Calculated properties

When SrAu6Ge3 (R3) is calculated with DFT-r2SCAN, the reflectance (λ = 450 nm) is 59 %, the reflectance (λ = 550 nm) is 60 %, the reflectance (λ = 633 nm) is 57 % and the reflectance (λ = 650 nm) is 56 %.
We ran HSE06 + spin-orbit coupling on electrons in ZnZrF6 (Fm-3m) (remark: The electrons are so heavy that they may hop rather than move in bands, which the calculation assumes) and found that its S at carrier concentration 1e+18 cm⁻³ and T = 300 K is -862 uV/K, its S at carrier concentration 1e+19 cm⁻³ and T = 300 K is -664 uV/K, its S at carrier concentration 1e+20 cm⁻³ and T = 300 K is -465 uV/K and its S at carrier concentration 1e+21 cm⁻³ and T = 300 K is -266 uV/K.
We ran r2SCAN+rVV10 on AcNBr (C2/m) and found that its 6d-projected electron count per Ac site in the occupied bands is 1.4, its actinium 6d band centre (filled states only, valence band top at zero) is -3.41 eV, its 5f-projected electron count per Ac site in the occupied bands is 0.5, its actinium 5f band centre (filled states only, valence band top at zero) is -2.73 eV, its 2p-projected electron count per N site in the occupied bands is 3.5 and its nitrogen 2p band centre (filled states only, valence band top at zero) is -3.60 eV.
We ran r2SCAN+U on SrYCoO4 (Cmcm) and found that its V/N is 11.9 Å³ per atom.
We ran r2SCAN + spin-orbit coupling on conduction electrons in Mg2CdO3 (Cc) and found that its S at carrier concentration 1e+18 cm⁻³ and T = 900 K is -492 uV/K, its S at carrier concentration 1e+19 cm⁻³ and T = 900 K is -297 uV/K and its S at carrier concentration 1e+20 cm⁻³ and T = 900 K is -125 uV/K.
We ran DFT-HSE06 on a defect pair of antisite phosphorus on the indium sublattice and antisite phosphorus on the indium sublattice in cubic indium(III) phosphide (F-43m) and found that its metastable trap level Et − Ev (+2/+1) is 1.19 eV, its metastable trap depth Ec − Et (+2/+1) is 0.17 eV, its metastable trap level Et − Ev (+1/0) is 1.08 eV, its metastable trap depth Ec − Et (+1/0) is 0.28 eV, its metastable trap level Et − Ev (-1/-2) is 0.71 eV and its metastable trap depth Ec − Et (-1/-2) is 0.64 eV.
We ran AFQMC on cohesion (with the RPA's size correction) on barium diiodide (P4_2/mnm) and found that its AFQMC cohesive energy is 3.58 eV atom⁻¹ and its relative correlation contribution to the cohesive energy is 23 %. In the lab, BaI2 (Pnma) shows a cohesive energy of 3.416 eV per atom.
When P6_3/mmc MgMoN2 (10-12) with a Pm-3m RuAl (100) overlayer is calculated with r2SCAN+rVV10 with HSE06 band edges (remark: this method failed a lab check: a barrier's change between two metals on one substrate), the ΦBn is 1.26 eV and the ΦBp is 0.0239 eV.
When Y2PdRh (P4/mmm) is calculated with DFT-r2SCAN, the V/N is 20.7 Å³ per atom.
We ran DFT-HSE06 on TiMnRu2 (P4/mmm) and found that its calculated bandgap is 0.00 eV.
We ran DFT-r2SCAN on Hf6C5N (C2/m) and found that its elastic stiffness C11 is 525 GPa, its elastic stiffness C12 is 114 GPa, its elastic stiffness C13 is 118 GPa, its elastic stiffness C22 is 525 GPa, its elastic stiffness C23 is 119 GPa and its elastic stiffness C33 is 520 GPa.
When ZrFeZn4 (F-43m) is calculated with r2SCAN + spin-orbit coupling, the μ_orb of Zr (spins ∥ [110]) is -0.005 Bohr magnetons.